Simulation summary

Calculations on V4SiSb2 (I4/mcm, no. 140) with DFT (r2SCAN) yield a unit cell volume (Z = 4) of 475.2 Å³.
With DFT (r2SCAN), we obtain for ScNb2C2 (R-3m, no. 166) a volume of the conventional unit cell (hexagonal axes) of 203.4 Å³ and a number of formula units Z of 3.
Calculations on ScInN2 (C2/m, no. 12) with SevenNet-0 (machine-learned potential) yield a unit cell volume of 294.4 Å³ and a number of formula units Z of 6.
Calculations on KNi4O5F (Cmmm, no. 65) with PBE+U yield a cell volume V (Z = 2) of 255.4 Å³.
Calculations on LiHTe (Pmc2_1, no. 26) with DFT-PBE yield a cell volume V of 284.5 Å³ and a number of formula units Z of 4.
With DFT (r2SCAN), we obtain for Sc6Ag2CO (Fm-3m) a cell volume (Z = 4) of 707.2 Å³.
Calculations on Pb4Cd3S3Se4 (Cm) with DFT-PBEsol yield a unit cell volume (Z = 2) of 693.0 Å³ and a volume per atom of 24.75 Å³.
With DFT-PBEsol, we obtain for ordered Hf0.5Zr0.5C (R-3m, no. 166) a volume of the unit cell (hexagonal axes) of 149.9 Å³ and a number of atoms in the cell of 12.